First-principles data

Within HSE06, P-4m2 AlInAs2(112) [zincblende (110)] on I-42d CdGeAs2(110), fit 3 (remark: not checked against measurements) is found to have a valence offset (film less substrate) of -0.20 eV and a conduction offset (film less substrate) of 0.76 eV.
Within r2SCAN, Mg2Pt3Al5 in Cmc21 is found to have a volume of 17 Å³ per atom.
Rb6OCl4 in #167 was studied in r²SCAN+rVV10, where its elastic constant (C11) equals 26.6 GPa, its elastic constant (C12) equals 10.4 GPa, its elastic constant (C13) equals 10.8 GPa, its elastic constant (C33) equals 36.9 GPa, its elastic constant (C44) equals 11.8 GPa and its elastic constant (C14) equals -0.6 GPa.
RuNa2O3 in #15 was studied in r²SCAN and HSE06, where its static dielectric constant equals 11.
FeNaB2O6 in #15 was studied in r2SCAN, where its magnetic moment equals 0.0 μB per atom.
Within r2SCAN, LaZr2Sn in Cmcm is found to have a bulk modulus of 67 GPa.
A Zr_{Rh} center in ZrRhNaO4 in #74 was studied in r²SCAN with HSE06 band edges, where its transition level above valence band (+1/0) equals 1.95 eV, its transition level below conduction band (+1/0) equals 1.13 eV, its transition level above valence band (0/-1) equals 2.24 eV and its transition level below conduction band (0/-1) equals 0.84 eV.
Within r²SCAN+rVV10, C10H22N4S2 in #14 is found to have a mean Bader basin volume (C) of 9.4 Å³, a mean Bader basin volume (H) of 5.9 Å³, a mean Bader basin volume (N) of 15.3 Å³ and a mean Bader basin volume (S) of 31.6 Å³.